Simulation summary

As2 In2 K1 O1 Rb1 in Cm; HSE06; lowest optical-branch frequency at the BZ center (negative for an imaginary mode): 60.37 cm-1
Cl6 Cs1 Nb1 Rb1 in P3̄1c; r2SCAN+rVV10; calculated Eg^dir: 0.45 eV
Bi4 Pb1 Te7 in P3̄m1; r2SCAN + spin-orbit coupling (remark: The undoped crystal's own electrons and holes change the coefficient by 10 μV/K or more up to 10¹⁹ per cm³ at 300 K, up to 10²⁰ at 600 K and up to 10²⁰ at 900 K, and the second set's often at heavier doping and lower temperature too. Those values hang on the gap, and on giving electrons and holes the same relaxation time. r2SCAN usually makes a gap too narrow. HSE06 gives these bands a gap of 0.07 eV); intrinsic electrical conductivity in the a direction divided by the relaxation time at 300 K: 0.63 ×10¹⁸ per Ω m s; intrinsic electrical conductivity in the a direction divided by the relaxation time at 600 K: 3.4 ×10¹⁸ per Ω m s; intrinsic electrical conductivity in the a direction divided by the relaxation time at 900 K: 7.0 ×10¹⁸ per Ω m s; undoped electrical conductivity over relaxation time along the c axis at 300 K: 0.10 ×10¹⁸ per Ω m s; undoped electrical conductivity over relaxation time along the c axis at 600 K: 0.59 ×10¹⁸ per Ω m s; undoped electrical conductivity over relaxation time along the c axis at 900 K: 1.3 ×10¹⁸ per Ω m s
B1 H6 Li2 N1 in R3̄; r2SCAN; elastic constant C11: 36.1 GPa; elastic constant C12: 15.2 GPa; elastic constant C13: 8.7 GPa; elastic constant C33: 16.6 GPa; elastic constant C44: 7.5 GPa; elastic constant C14: -1.2 GPa
Ti3CrC4 in Pm-3m; r2SCAN; formation energy from the elements: -0.66 eV atom⁻¹
Au1 Sn1 Y2 in Amm2, (110) face; r2SCAN; surface energy σ: 0.95 J/m²
kotoite-type Co₃(BO₃)₂, B–Co antisite pair, charge: 0; r2SCAN+U (remark: ends as another defect, in which an exchanged atom lies far from the site that it was given); swap energy ΔE_swap for two nearby atoms: 3.52 eV
orthorhombic-I ZrO₂, interstitial Zr (Zrᵢ); r2SCAN with HSE06 band edges (remark: further charges may be stable); E(5+/4+) - E_VBM: 0.58 eV; E_CBM - E(5+/4+): 4.79 eV; E(4+/3+) - E_VBM: 3.45 eV; E_CBM - E(4+/3+): 1.93 eV; E(3+/2+) - E_VBM: 3.71 eV; E_CBM - E(3+/2+): 1.67 eV
Cs2 Pa1 S4 Tl1 in P2/m; r2SCAN+rVV10; me*[010]: 3.2 m0; effective mass of electrons at an angle of 3° to [101]: 15 m0
Ru2 V1 Zr1 in Fm3̄m; PBEsol; lowest optical-branch frequency at the BZ center (negative for an imaginary mode): 128.1 cm-1; EPC constant λ: 0.963; 300 K electron mean free path: 1.698 nm
In₀.₂₅Al₀.₁₂₅Ga₀.₆₂₅As–GaAs₀.₇₅Sb₀.₂₅ heterointerface, pseudomorphic on GaAs(001); HSE06 + spin-orbit coupling; conduction band offset Ec(second layer) − Ec(first layer): 0.139 eV; valence band offset Ev(first layer) − Ev(second layer): -0.353 eV; calculated band gap of the first layer: 1.16 eV; calculated band gap of the second layer: 0.941 eV
Ca3 Co1 Mn1 O6 in C2/c; HSE06; ε_inf: 4.30; optical refractive index: 2.07; optical anisotropy Δn: 0.147; reflectance R (hν < Eg): 0.122; high-frequency polarizability α∞: 15.9 Å³ per formula unit
As2 Hg1 Ir2 in I4/mmm; r2SCAN; theoretical density: 10.03 g/cm3; E_coh: 4.27 eV atom⁻¹; DOS(EF): 0.166 per eV per atom
Al1 As1 Se1 Zn1 in R3m; Boltzmann equation in r2SCAN+rVV10; fractional contribution of intermode tunnelling to κph at T = 300 K from the phonon Boltzmann equation in r2SCAN: 0.32 %; κL,max/κL,min at 300 K (r2SCAN, BTE): 1.23; lowest directional κL at 300 K (r2SCAN, phonon BTE): 16.62 W/m-K; r2SCAN Boltzmann-equation mean phonon linewidth relative to frequency at 300 K: 0.63 %; average κ_lat (r2SCAN+vdW, 300 K): 19.22 W/m-K
C6 N6 O3 in P2₁; r2SCAN+rVV10; me* (⊥ bc): 1.9 m0; effective electron mass in the c direction: 3.7 m0; me*[010]: 5.9 m0
Al2 Ge1 N4 Zn1 in I4̄2m, S atom occupying a N lattice site (S_N), 1 in 20; r2SCAN+D3(BJ); calculated largest eigenvalue gap in the neighborhood of the Fermi level: 2.825 eV; calculated occupied-unoccupied gap: 0.000 eV
BiGaO3 in Pcca, -2.4% uniaxial strain along [001]; r2SCAN+D4; static εr: 24.2
NbW3Se7Te in P3m1; rev-vdW-DF2; cell volume per atom: 21.4 A^3/atom
Au2O3 in Fdd2, N on O's site, site 16b at 0.02 0.33 0.13, in equilibrium with the phases into which the crystal would decompose; r2SCAN with HSE06 band edges; defect formation energy at mid-gap: 3.39 eV
As4 Ba3 Ca2 in C2/m; HSE06; calculated Eg: 0.33 eV
Nb2 Te1 in P4/nmm; r2SCAN (remark: the magnetic order is undecided); largest site-resolved magnetic moment: 0.06 Bohr magnetons; magnetisation μ0M: 0.01 T; magnitude of the spin polarization at the Fermi level: 13 %; min(E_non-FM) − EFM: 0.0 meV per magnetic atom
Mg2 Nb1 Zn3 in P4/mmm; BEEF-vdW; cell volume per atom: 17.3 A^3/atom
Si1 Sn5 in Pm; r2SCAN; formation energy from the elements: 0.06 eV atom⁻¹
CaY2ZrO6 in R3, Co on Zr's site, in the growth that favours it most; r2SCAN with HSE06 band edges (remark: further charges may be stable); formation energy at the VBM for charge state 0: 1.79 eV; formation energy at the VBM for charge state -1: 4.11 eV; formation energy at the VBM for charge state -2: 7.29 eV